First-principles data

TiNi7 (Fm-3m)
functional: r2SCAN
interband ε2 (0.5 eV): 79
interband ε2 (0.75 eV): 67
interband ε2 (1 eV): 63
interband ε2 (1.25 eV): 57
interband ε2 (1.5 eV): 39
interband ε2 (2 eV): 27

Mn3Co3Ni2 (Immm, no. 71), (100) in-plane biaxial strain of +2%
functional: HSE06
density of states within about 0.2 eV of the Fermi level: 0.472 states/eV per atom
spin polarisation near the Fermi level: -50.19 %
largest spin moment on one atom: 3.589 μB